DFT results

[r²SCAN] chalcopyrite CdGeP2 (space group I-42d): volume of the unit cell (16 atoms) = 359.2 Å³, volume per atom = 22.45 Å³